DFT results

* hexagonal InPdLa in P-62m: r²SCAN magnetic moment 0.00 μB/formula unit
* orthorhombic Ti2Si5 in Cmcm: r²SCAN total magnetic moment 0.00 μB per formula unit